Ba3MoN4 (Pbca) by r²SCAN => energy above the convex hull 0.0 meV/atom, atomization energy per atom 4.95 eV per atom, crystallographic density D_x 5.44 g/cm³
CsAmW2O8 (C2/c) by r²SCAN => energy above the convex hull 0.0 meV/atom, atomization energy per atom 6.09 eV per atom, crystallographic density D_x 8.43 g/cm³, spin-orbit-corrected formation energy per atom -2.622 eV per atom
OsOF3 (Cmcm) by r²SCAN+rVV10 => energy above the convex hull 18 meV/atom, atomization energy per atom 4.58 eV per atom, crystallographic density D_x 7.57 g/cm³, spin-orbit-corrected formation energy per atom -1.761 eV per atom
LiTlSnBr6 (P-31c) by r²SCAN+rVV10 => energy above the convex hull 51 meV/atom, atomization energy per atom 2.82 eV per atom, crystallographic density D_x 4.62 g/cm³, spin-orbit-corrected formation energy per atom -0.979 eV per atom
CsCaTaS4 (P21/m) by r²SCAN+rVV10 => energy above the convex hull 41 meV/atom, atomization energy per atom 5.03 eV per atom, crystallographic density D_x 3.86 g/cm³, spin-orbit-corrected formation energy per atom -1.650 eV per atom
PbIn2ThBr8 (P2/m) by r²SCAN+rVV10 => energy above the convex hull 83 meV/atom, atomization energy per atom 3.47 eV per atom, crystallographic density D_x 4.75 g/cm³, spin-orbit-corrected formation energy per atom -1.228 eV per atom
C11H9ClO4 (P21) by r²SCAN+rVV10 => energy above the convex hull 302 meV/atom, atomization energy per atom 5.02 eV per atom, crystallographic density D_x 1.69 g/cm³
ReSbO2F8 (P2_1/c) by r²SCAN+rVV10 => energy above the convex hull 0.0 meV/atom, atomization energy per atom 4.29 eV per atom, crystallographic density D_x 5.10 g/cm³, spin-orbit-corrected formation energy per atom -2.310 eV per atom
K2CuPdF6 (I4/mmm) by r²SCAN => energy above the convex hull 7 meV/atom, atomization energy per atom 3.74 eV per atom, crystallographic density D_x 4.21 g/cm³
Na4WO5 (P-1) by r²SCAN => energy above the convex hull 0.0 meV/atom, atomization energy per atom 4.82 eV per atom, crystallographic density D_x 4.99 g/cm³, spin-orbit-corrected formation energy per atom -2.166 eV per atom
C14H8N6Ni2 (C2/c) by r²SCAN+rVV10 => energy above the convex hull 227 meV/atom, atomization energy per atom 5.42 eV per atom, crystallographic density D_x 2.00 g/cm³
C18H12CrF6 (P-1) by r²SCAN+rVV10 => energy above the convex hull 395 meV/atom, atomization energy per atom 5.05 eV per atom, crystallographic density D_x 1.83 g/cm³
AcTaON2 (P1) by r²SCAN => energy above the convex hull 0.0 meV/atom, atomization energy per atom 7.02 eV per atom, crystallographic density D_x 10.79 g/cm³, spin-orbit-corrected formation energy per atom -2.230 eV per atom
barium indate (Ba2In2O5) (I-42m) by r²SCAN => energy above the convex hull 71 meV/atom, atomization energy per atom 4.81 eV per atom, crystallographic density D_x 6.20 g/cm³
RbReF8 (P4/nmm) by r²SCAN => energy above the convex hull 0.0 meV/atom, atomization energy per atom 4.01 eV per atom, crystallographic density D_x 4.95 g/cm³, spin-orbit-corrected formation energy per atom -2.473 eV per atom
ordered Rb1.5Na0.5MoO4 (P-3m1) by r²SCAN => energy above the convex hull 0.0 meV/atom, atomization energy per atom 4.93 eV per atom, crystallographic density D_x 3.88 g/cm³
Na3AmF8 (I4/mmm) by r²SCAN => energy above the convex hull 0.0 meV/atom, atomization energy per atom 4.14 eV per atom, crystallographic density D_x 4.97 g/cm³, spin-orbit-corrected formation energy per atom -3.141 eV per atom
uzonite (tetraarsenic pentasulfide) by r²SCAN+rVV10 => energy above the convex hull 9 meV/atom, atomization energy per atom 3.23 eV per atom, crystallographic density D_x 3.36 g/cm³; vs experimental value: density = 3.41 g/cm³ (uzonite, from X-ray cell)
NaIn2CrCl6 (P2_1/c) by r²SCAN+U+rVV10 => energy above the convex hull 28 meV/atom, crystallographic density D_x 3.47 g/cm³
CsCdUI6 (P312) by r²SCAN+U => energy above the convex hull 31 meV/atom, crystallographic density D_x 4.36 g/cm³
SrAu2Te2 (I4_1/amd) by r²SCAN+rVV10 => energy above the convex hull 125 meV/atom, atomization energy per atom 3.64 eV per atom, crystallographic density D_x 7.82 g/cm³, spin-orbit-corrected formation energy per atom -0.694 eV per atom
CeZnF6 (R-3) by r²SCAN => energy above the convex hull 37 meV/atom, atomization energy per atom 4.76 eV per atom, crystallographic density D_x 4.26 g/cm³
Tl2HgSn3Cl8 (R3m) by r²SCAN+rVV10 => energy above the convex hull 154 meV/atom, atomization energy per atom 2.88 eV per atom, crystallographic density D_x 4.27 g/cm³, spin-orbit-corrected formation energy per atom -0.958 eV per atom
Na2Sr3PaSe6 (C2/m) by r²SCAN+rVV10 => energy above the convex hull 19 meV/atom, atomization energy per atom 4.56 eV per atom, crystallographic density D_x 4.98 g/cm³, spin-orbit-corrected formation energy per atom -1.963 eV per atom
Bi4MgO8 (P1) by r²SCAN => energy above the convex hull 101 meV/atom, atomization energy per atom 3.95 eV per atom, crystallographic density D_x 8.10 g/cm³, spin-orbit-corrected formation energy per atom -1.230 eV per atom
CaV2O4 (P2_1/c) by r²SCAN+U => energy above the convex hull 0.0 meV/atom, crystallographic density D_x 4.61 g/cm³
Cs2NaCoCl6 (Immm) by r²SCAN+U+rVV10 => energy above the convex hull 31 meV/atom, crystallographic density D_x 3.48 g/cm³
RbLaMgTe3 (Cmcm) by r²SCAN+rVV10 => energy above the convex hull 16 meV/atom, atomization energy per atom 3.89 eV per atom, crystallographic density D_x 4.62 g/cm³, spin-orbit-corrected formation energy per atom -1.483 eV per atom
EuAl2Cl8 (P2/c) by r²SCAN+rVV10 => energy above the convex hull 0.0 meV/atom, atomization energy per atom 3.98 eV per atom, crystallographic density D_x 2.75 g/cm³
SrGaWO5 (C2/c) by r²SCAN+U => energy above the convex hull 64 meV/atom, crystallographic density D_x 6.43 g/cm³
Ag4P3Se4 (P-1) by r²SCAN => energy above the convex hull 0.0 meV/atom, atomization energy per atom 3.04 eV per atom, crystallographic density D_x 5.40 g/cm³
Tl2PuSbTe4 (P2/m) by r²SCAN+rVV10 => energy above the convex hull 11 meV/atom, atomization energy per atom 3.28 eV per atom, crystallographic density D_x 7.70 g/cm³